First-principles data

- Zn$_{2}$Ru$_{3}$La (space group P6/mmm): DFT-r2SCAN volume of the unit cell 104.5 Å³, number of atoms in the cell 6, volume per atom 17.41 Å³
- PtO (space group P42/mmc): DFT (LDA) unit cell volume 49.23 Å³, number of formula units Z 2, volume per atom 12.31 Å³
- TiGeF$_{6}$ (space group R3): DFT-r2SCAN volume of the conventional unit cell (hexagonal axes, Z = 3) 378.0 Å³
- AlCu$_{2}$BS$_{4}$ (space group I-4): DFT-HSE06 cell volume (Z = 2) 261.8 Å³, volume per atom 16.36 Å³
- CSi$_{5}$ (space group I-4m2): GFN1-xTB (tight binding) unit-cell volume (Z = 2) 214.3 Å³, volume per atom 17.86 Å³
- Ca2Rh3Ir (space group R-3m): DFT-r2SCAN conventional cell volume (hexagonal axes) 317.5 Å³, number of atoms in the cell 18
- AlW$_{2}$ (space group I4/mcm): MACE-MPA-0 (machine-learned potential) unit cell volume 182.4 Å³, number of formula units Z 4
- Ge4SSeTe2 (space group Pm): rev-vdW-DF2 conventional cell volume 203.7 Å³, number of formula units Z 1, volume per atom 25.47 Å³